Simulation summary

AlInSb2 (P-4m2) by PET-OMAD-S (machine-learned potential) → volume of the conventional unit cell 126.9 Å³, number of formula units Z 1
NiCuAl3 (Imm2) by DFT (PBEsol) → unit cell volume (Z = 2) 130.7 Å³
ZrSn2Cl8 (C2/m) by r²SCAN+rVV10 → unit-cell volume 607.9 Å³, number of atoms in the cell 22
LiAgF4 (Pbam) by DFT (r2SCAN) → unit cell volume 147.4 Å³, number of atoms in the cell 12
Ca4P2HBr (R-3m) by PET-OMat-S+D3(BJ) (machine-learned potential) → unit cell volume (hexagonal axes, 24 atoms) 555.4 Å³
Hf2Ta2C3 (R3m) by DFT (PBEsol) → unit cell volume (hexagonal axes, Z = 3) 270.8 Å³
Ba2PdSn6 (P-3m1) by DFT (r2SCAN) → unit cell volume (Z = 1) 262.7 Å³, volume per atom 29.19 Å³
LaSc2LuO6 (R32) by MACE-MPA-0 (machine-learned potential) → cell volume (hexagonal axes) 388.6 Å³, number of atoms in the cell 30
NbZrInAl (P4mm) by DFT (r2SCAN) → volume of the conventional unit cell 76.96 Å³, number of atoms in the cell 4
RbLiZnS2 (I-4m2) by PET-OMAD-S+D3(BJ) (machine-learned potential) → cell volume 196.2 Å³, number of formula units Z 2
ordered CsSnCl1.5Br1.5 (P-4m2) by MACE-MPA-0 (machine-learned potential) → cell volume V (10 atoms) 381.7 Å³, volume per atom 38.17 Å³
monoclinic Ba2BiTaO6 by DFT (r2SCAN) → unit cell volume 315.4 Å³, number of atoms in the cell 20
hcp ruthenium by DFT (PBEsol) → unit cell volume (2 atoms) 26.63 Å³, volume per atom 13.31 Å³
layered α-lithium aluminate by DFT (r2SCAN) → cell volume (hexagonal axes, 12 atoms) 95.80 Å³
niobium dioxide (Fmm2) by HSE06+D3(BJ) → volume of the conventional unit cell (Z = 4) 143.7 Å³, volume per atom 11.97 Å³
Ca3YSb3 (Cc) by r²SCAN+rVV10 → unit-cell volume 822.6 Å³, number of atoms in the cell 28
manganese selenide (I-4m2) by MACE-MPA-0 (machine-learned potential) (remark: doubtful) → unit cell volume 107.2 Å³, number of atoms in the cell 4
ScRhCoCd (Imm2) by PET-OMat-S (machine-learned potential) → volume of the unit cell (Z = 2) 128.2 Å³
GeTiO3 (P4mm) by DFT (PBEsol) → volume of the unit cell (Z = 1) 61.69 Å³, volume per atom 12.34 Å³
LuScGe2 (Pmmn) by DFT (r2SCAN) → cell volume V 160.2 Å³, number of formula units Z 2, volume per atom 20.02 Å³
Zn6S5Se (C222) by DFT (PBEsol) → cell volume V 472.9 Å³, number of atoms in the cell 24
CaCl2F8 (P4/mcc) by PBE0 → cell volume V (Z = 2) 362.3 Å³
Ni3Si7P10 (C2) by DFT (r2SCAN) → cell volume V (40 atoms) 691.2 Å³, volume per atom 17.28 Å³
Y3Rh7Cu2 (R-3m) by DFT (r2SCAN) → unit cell volume (hexagonal axes, Z = 3) 600.8 Å³